Task: estimate the HSE06 hybrid DFT result for Ca3Sr3GeO8 (C2/m, #12) (remark: doubtful: it includes the strain energy of another functional's geometry).
Answer: energy of mixing from Ca6GeO8 and Sr6GeO8 in the Fm-3m structure 30.79 meV/atom

Task: estimate the r2SCAN meta-GGA result for Ni4Sc3P4 (Immm, #71).
Answer: states at the Fermi level per eV per atom of its element (Sc 3d) 0.30, states at the Fermi level per eV per atom of its element (Ni 3d) 0.37 and states at the Fermi level per eV per atom of its element (P 3p) 0.16